{"formula": "rock-salt AgBr", "sg": "Fm-3m, no. 225", "xc": "r2SCAN+D3(BJ)", "volume of the conventional unit cell [Å³]": 189.7, "number of atoms in the cell": 8}
{"formula": "Sr2PbSiCl2", "sg": "C2/c, no. 15", "xc": "PBEsol", "remark": "doubtful: it relaxed to a cell whose proportions differ from the given one's by over 8%", "unit cell volume (24 atoms) [Å³]": 726.8}